Simulation summary

## iron zirconium silicide Fe2ZrSi2 (I4/mmm, No. 139)
LAK results
unit-cell volume (Z = 2): 138.8 Å³

## scandium molybdenum copper carbide Sc2Mo4Cu3C3 (C2/c, No. 15)
r²SCAN results
unit cell volume (48 atoms): 642.2 Å³
volume per atom: 13.38 Å³

## Ni2Al (I4/mmm)
BLYP results
volume of the unit cell (Z = 2): 72.78 Å³

## AgSiSb (R3m, No. 160)
GGA-PBEsol results
cell volume V (hexagonal axes): 249.6 Å³
number of formula units Z: 3

## La-Mn-Au-Al compound La2MnAuAl6 (P4mm, No. 99)
GGA-PBE results
cell volume: 209.4 Å³
number of atoms in the cell: 10
volume per atom: 20.94 Å³

## zirconium tantalum vanadium selenide ZrTaV2Se6 (P3, No. 143)
r²SCAN+rVV10 results
cell volume V (60 atoms): 1247 Å³
volume per atom: 20.79 Å³

## indium sulfide iodide (P3m1, No. 156)
rev-vdW-DF2 results
unit cell volume: 96.69 Å³
number of atoms in the cell: 3

## Zr3Rh (Pm-3n)
DFT-LDA results
volume of the conventional unit cell: 149.3 Å³
number of atoms in the cell: 8